Simulation summary

formula, symmetry, theory, result
tetragonal TaTiCrO6, "P4_2nm, #102", hybrid DFT (HSE06), sizes of the largest moments within atomic spheres (Cr) 2.46 μB
hexagonal MoWSeS3, "P-6m2, #187", r2SCAN and r2SCAN+rVV10, electronic permittivity 11.5; ionic permittivity 0.12; refractive index 3.40; birefringence 1.381; reflectance below the gap 0.297; electronic polarisability 20.8 Å³ per formula unit